Calculated properties

Compound	Symmetry	Case	Functional	Remark	Result
BiBa₇S₅	Cmcm, no. 63	-	r²SCAN+rVV10	-	average Ba Bader charge 1.34 e; average Bi Bader charge -1.85 e; average S Bader charge -1.48 e
Ag₂MgCa	R3̄m, no. 166	-	DFT (r2SCAN)	-	R at λ = 450 nm 72 %; R at λ = 550 nm 82 %; R at λ = 633 nm 80 %; R at λ = 650 nm 79 %
Ir₆Rh₅Ni	Immm, no. 71	-	DFT (r2SCAN)	-	average Ni Bader charge 0.35 e; average Rh Bader charge 0.11 e; average Ir Bader charge -0.15 e
Ru₂Sm₅	C2/c, no. 15	-	DFT (r2SCAN)	-	single-crystal elastic constant C44 32.8 GPa; single-crystal elastic constant C55 26.1 GPa; single-crystal elastic constant C66 15.8 GPa; single-crystal elastic constant C15 0.8 GPa; single-crystal elastic constant C25 -4.5 GPa; single-crystal elastic constant C35 0.4 GPa
ordered SnTe₀.₅Se₀.₂₅S₀.₂₅	P2/m, no. 10	-	r²SCAN+rVV10	-	reflection dip wavelength λ_dip 520 nm; dip reflectivity R_dip 64 %
Sr₅Si₃	I4/mcm, no. 140	free holes	r²SCAN + SOC	The undoped crystal's own electrons and holes change the coefficient by 10 μV/K or more up to 10²¹ per cm³ at 300 K, up to 10²¹ at 600 K and up to 10²¹ at 900 K, and the second set's often at heavier doping and lower temperature too. Those values hang on the overlap, and on giving electrons and holes the same relaxation time. r2SCAN can close a real gap. HSE06 gives these bands no gap	Seebeck coefficient (1e+18 cm⁻³ doping, 300 K) 11 uV/K; Seebeck coefficient (1e+19 cm⁻³ doping, 300 K) 11 uV/K; Seebeck coefficient (1e+20 cm⁻³ doping, 300 K) 11 uV/K; Seebeck coefficient (1e+21 cm⁻³ doping, 300 K) 8 uV/K
CsAsH₂	Cm, no. 8	-	DFT-PBEsol	-	ΔEf -0.24 eV/atom
Ti₅O₂	C2/c, no. 15	(0 0 1) surface plane, 13.4 Å thick	DFT (r2SCAN)	-	work function Φ 3.02 eV
ordered Ba₂Si₀.₇₅Ge₀.₂₅O₄	Pm, no. 6	-	hybrid DFT (HSE06)	-	average distance from Si to its 4 nearest neighbors 1.637 Å; average distance from Ge to its 4 nearest neighbors 1.750 Å
C7H14Ag2N4S2	P-1	-	r²SCAN+rVV10	-	effective electron mass along a direction 16° from [010] 3.1 m_e; electron effective mass at 16° from the normal to the bc plane 4.3 m_e
V₁₂Zn₆MgO₂₄	P1, no. 1	-	r²SCAN+U	-	principal component of the electric field gradient at the magnesium site -2.99 ×10²¹ V/m²; EFG asymmetry parameter η at the Mg site 0.12; magnitude of the Mg quadrupole coupling constant 14.4 MHz; highest NQR transition frequency for Mg 4.31 MHz
MnGaAl3	Imma	+1.5% biaxial strain in the (001) plane	DFT (r2SCAN)	-	density of states N(E) averaged over approximately EF ± 0.2 eV 0.370 states/eV per atom; DOS spin polarization near EF -8.69 %; highest spin moment of any atom 1.991 μB
NiGeO3	Pmma	-	r²SCAN+U	-	separation of the two highest valence bands in the VBM spin channel 0.01 eV
C₁₂H₁₀N₂S₂	P2₁, no. 4	-	hybrid DFT (HSE06)	-	calculated smallest direct band-gap energy Eg,dir 3.52 eV; calculated Eg (with SOC) 3.52 eV
ordered Zr₀.₅Ti₀.₅Se₀.₅Te₁.₅	Pm, no. 6	In atom occupying a Ti lattice site, 1 in every 4 substituted	r²SCAN+D3(BJ)	-	density of states N(E) averaged over approximately EF ± 0.4 eV 0.280 states/eV per atom
α-Al₂O₃	-	defect pair of a Zn atom occupying an Al lattice site and a Ti atom occupying an Al lattice site	DFT (r2SCAN)	-	minimum computed energy of the pair at 3.85 Å relative to the pair at its shortest separation (total charge 0) 0.33 eV